{"compound": "Ba4IrAg", "space_group": "C2/c, no. 15", "method": "r2SCAN", "volume of the conventional unit cell [Å³]": 975.1, "number of formula units Z": 4, "volume per atom [Å³]": 40.63}
{"compound": "KAu3Te2", "space_group": "C2/m, no. 12", "method": "r2SCAN", "volume of the conventional unit cell (24 atoms) [Å³]": 652.1}
{"compound": "LaCuAu2Si", "space_group": "I4mm", "method": "r2SCAN", "volume of the conventional unit cell (Z = 2) [Å³]": 195.8}
{"compound": "HfSnS3Se", "space_group": "Cm, no. 8", "method": "rev-vdW-DF2", "volume of the conventional unit cell (Z = 2) [Å³]": 283.0}
{"compound": "RbLuGeS3", "space_group": "P2_1/m, no. 11", "method": "r2SCAN+rVV10", "volume of the conventional unit cell (12 atoms) [Å³]": 319.8}
{"compound": "Sr2ZnGe2O7 melilite", "method": "r2SCAN", "volume of the conventional unit cell [Å³]": 354.2, "number of atoms in the cell": 24}
{"compound": "AgFeTi3O8", "space_group": "Cm, no. 8", "method": "PBE+U", "volume of the conventional unit cell [Å³]": 301.1, "number of atoms in the cell": 26}
{"compound": "Sr2HfSnO6", "space_group": "P4/mmm, no. 123", "method": "SevenNet-0 (machine-learned potential)", "volume of the conventional unit cell [Å³]": 140.5, "number of atoms in the cell": 10}